CrMnPt4Al2 in P4mm was studied in PBEsol, where its cell volume V (8 atoms) equals 113.6 Å³.

Within LDA, PbGaFe in #216 (remark: not the ground state) is found to have a conventional cell volume (12 atoms) of 215.5 Å³.

Within r²SCAN+rVV10, BiB2Se6 in P2/c is found to have a unit cell volume of 993.6 Å³ and a number of formula units Z of 4.

Within LDA, Na2CsPSe4 in #121 is found to have a volume of the unit cell (16 atoms) of 458.4 Å³ and a volume per atom of 28.65 Å³.

ZnPd2La2 in #12 was studied in r2SCAN, where its volume of the conventional unit cell (Z = 2) equals 229.0 Å³ and its volume per atom equals 22.90 Å³.

PtNiNb6 in #200 was studied in HISS+SOC, where its cell volume equals 132.6 Å³ and its number of formula units Z equals 1.

InGa4Sb3P2 in Imm2 was studied in HSE06, where its unit-cell volume equals 526.4 Å³ and its number of formula units Z equals 2.

GaInZnSe4 in #82 was studied in r2SCAN, where its cell volume equals 360.2 Å³, its number of formula units Z equals 2 and its volume per atom equals 25.73 Å³.

Within vdW-DF-cx, TlKI2 in #166 is found to have a cell volume V (hexagonal axes, Z = 3) of 518.6 Å³.

NbHfSrKO6 in #216 was studied in HSE06, where its unit-cell volume (Z = 4) equals 529.3 Å³.

Within r2SCAN, Ni7Mn in #225 is found to have a cell volume of 346.6 Å³ and a number of atoms in the cell of 32.

AsSbSeTe2 in #44 was studied in PBE, where its unit-cell volume equals 567.9 Å³ and its number of formula units Z equals 4.

Within r²SCAN+D3(BJ), bcc Li is found to have a unit-cell volume of 40.40 Å³ and a number of atoms in the cell of 2.

Mo2Ag2O7 in #12 was studied in r2SCAN, where its unit-cell volume (Z = 2) equals 345.6 Å³ and its volume per atom equals 15.71 Å³.

Within PBE, GaIn3O6 in #146 is found to have a cell volume (hexagonal axes) of 372.3 Å³ and a number of formula units Z of 3.

Within r²SCAN+rVV10, Al2(TeO3)3 in P63/m is found to have a unit cell volume (Z = 2) of 388.9 Å³.

HgNa2Rb2As2 in #166 was studied in LDA, where its cell volume (hexagonal axes, 21 atoms) equals 686.5 Å³.

Au3GeSb in #2 was studied in MACE-MPA-0 (machine-learned potential) (remark: doubtful), where its volume of the conventional unit cell equals 222.9 Å³ and its number of formula units Z equals 2.

LiOH in #129 was studied in PBE+D3(BJ), where its unit-cell volume equals 50.49 Å³ and its number of atoms in the cell equals 6.

Ga2CdAu2La in #164 was studied in r2SCAN, where its unit cell volume (6 atoms) equals 126.7 Å³.

In2Sc3La3C2 in #115 was studied in PET-MAD-S 1.6 (machine-learned potential), where its unit cell volume (Z = 1) equals 237.8 Å³ and its volume per atom equals 23.78 Å³.

TaO2F in #152 was studied in r2SCAN, where its conventional cell volume (12 atoms) equals 179.5 Å³ and its volume per atom equals 14.96 Å³.

L12 Pb3Na was studied in MACE-MPA-0 (machine-learned potential), where its unit cell volume equals 119.3 Å³ and its number of atoms in the cell equals 4.

NbRu2In in Fm-3m was studied in HSE06, where its volume of the conventional unit cell (Z = 4) equals 251.5 Å³.

Within PBEsol, Zr8V in I4/mmm (remark: not the ground state; doubtful) is found to have a conventional cell volume (18 atoms) of 378.4 Å³ and a volume per atom of 21.02 Å³.

Within PBE, WReCo2P2 in Pmn21 is found to have a unit cell volume of 145.4 Å³ and a number of atoms in the cell of 12.

Within PBEsol, CdAs in #61 is found to have a cell volume V (16 atoms) of 373.9 Å³.

CuNaSbTe3 in #11 was studied in r²SCAN+rVV10, where its unit cell volume equals 345.5 Å³, its number of formula units Z equals 2 and its volume per atom equals 28.79 Å³.

BaSbO3 in #12 was studied in r2SCAN, where its cell volume equals 304.2 Å³ and its number of formula units Z equals 4.

OsAsSb in Pmn21 was studied in r2SCAN, where its conventional cell volume (6 atoms) equals 115.9 Å³.

Within PET-OMat-S (machine-learned potential), SnSi3 in #63 is found to have a unit cell volume of 381.5 Å³ and a number of formula units Z of 4.

TiO2(B) in C2/m was studied in PBE, where its cell volume V (Z = 8) equals 293.1 Å³.